Simulation summary

[r²SCAN] BiSnTaO6 in P-31c: principal component of the electric field gradient at the bismuth site = -3.95 ×10²¹ V/m², (Vxx − Vyy)/Vzz at the Bi site = 0.00, magnitude of CQ(Bi) = 40.3 MHz, highest Bi NQR frequency = 6.71 MHz, principal component of the electric field gradient at the tin site = 4.16 ×10²¹ V/m², (Vxx − Vyy)/Vzz at the Sn site = 0.00
[r²SCAN] Y3RuIn3Si2 in P-62m: principal component of the electric field gradient at the yttrium site = 3.06 ×10²¹ V/m², (Vxx − Vyy)/Vzz at the Y site = 0.91, principal component of the electric field gradient at the ruthenium site = 5.45 ×10²¹ V/m², (Vxx − Vyy)/Vzz at the Ru site = 0.00, magnitude of CQ(Ru) = 60.6 MHz, highest Ru NQR frequency = 18.2 MHz
[r²SCAN] MgRhSi in Pnma: principal component of the electric field gradient at the silicon site = 3.35 ×10²¹ V/m², (Vxx − Vyy)/Vzz at the Si site = 0.27
[r²SCAN] SrIrIn in C2/m: principal component of the electric field gradient at the strontium site = 5.28 ×10²¹ V/m², (Vxx − Vyy)/Vzz at the Sr site = 0.71, magnitude of CQ(Sr) = 39.0 MHz, highest Sr NQR frequency = 6.22 MHz, principal component of the electric field gradient at the indium site = 8.52 ×10²¹ V/m², (Vxx − Vyy)/Vzz at the In site = 0.32
[r²SCAN] Sr2Cu2SbAs in P-6m2: principal component of the electric field gradient at the strontium site = -1.25 ×10²¹ V/m², (Vxx − Vyy)/Vzz at the Sr site = 0.00, magnitude of CQ(Sr) = 9.18 MHz, highest Sr NQR frequency = 1.53 MHz, principal component of the electric field gradient at the antimony site = -0.33 ×10²¹ V/m², (Vxx − Vyy)/Vzz at the Sb site = 0.00
[r²SCAN] Pd14SnSb in P4/mmm: principal component of the electric field gradient at the tin site = -3.63 ×10²¹ V/m², (Vxx − Vyy)/Vzz at the Sn site = 0.00, principal component of the electric field gradient at the antimony site = -4.72 ×10²¹ V/m², (Vxx − Vyy)/Vzz at the Sb site = 0.00, magnitude of CQ(Sb) = 62.0 MHz, highest Sb NQR frequency = 18.6 MHz
[r²SCAN] YPt7Sb2P2 in I4/mmm: principal component of the electric field gradient at the yttrium site = -1.12 ×10²¹ V/m², (Vxx − Vyy)/Vzz at the Y site = 0.00, principal component of the electric field gradient at the antimony site = -15.4 ×10²¹ V/m², (Vxx − Vyy)/Vzz at the Sb site = 0.00, magnitude of CQ(Sb) = 203 MHz, highest Sb NQR frequency = 60.8 MHz
[r²SCAN+rVV10] BaAg2SnAs in I4mm: principal component of the electric field gradient at the barium site = 1.28 ×10²¹ V/m², (Vxx − Vyy)/Vzz at the Ba site = 0.00, magnitude of CQ(Ba) = 7.28 MHz, highest Ba NQR frequency = 3.64 MHz, principal component of the electric field gradient at the silver site = -1.82 ×10²¹ V/m², (Vxx − Vyy)/Vzz at the Ag site = 0.53
[r²SCAN+rVV10] BaCuPuSe3 in Cmcm: principal component of the electric field gradient at the barium site = 2.31 ×10²¹ V/m², (Vxx − Vyy)/Vzz at the Ba site = 0.34, magnitude of CQ(Ba) = 13.2 MHz, highest Ba NQR frequency = 6.71 MHz, principal component of the electric field gradient at the copper site = -1.29 ×10²¹ V/m², (Vxx − Vyy)/Vzz at the Cu site = 0.55
[r²SCAN] SrCaPd4In2 in P-6m2: principal component of the electric field gradient at the strontium site = -6.90 ×10²¹ V/m², (Vxx − Vyy)/Vzz at the Sr site = 0.00, magnitude of CQ(Sr) = 50.9 MHz, highest Sr NQR frequency = 8.49 MHz, principal component of the electric field gradient at the calcium site = -2.48 ×10²¹ V/m², (Vxx − Vyy)/Vzz at the Ca site = 0.00
[r²SCAN+rVV10] ordered K1.5Li0.5Te in Ibam: principal component of the electric field gradient at the lithium site = 0.034 ×10²¹ V/m², (Vxx − Vyy)/Vzz at the Li site = 0.06, magnitude of CQ(Li) = 0.033 MHz, highest Li NQR frequency = 0.017 MHz, principal component of the electric field gradient at the tellurium site = 5.00 ×10²¹ V/m², (Vxx − Vyy)/Vzz at the Te site = 0.72
[r²SCAN] CaPd7Bi2 in I4/mmm: principal component of the electric field gradient at the calcium site = -0.41 ×10²¹ V/m², (Vxx − Vyy)/Vzz at the Ca site = 0.00, magnitude of CQ(Ca) = 0.403 MHz, highest Ca NQR frequency = 0.086 MHz, principal component of the electric field gradient at the bismuth site = -22.4 ×10²¹ V/m², (Vxx − Vyy)/Vzz at the Bi site = 0.00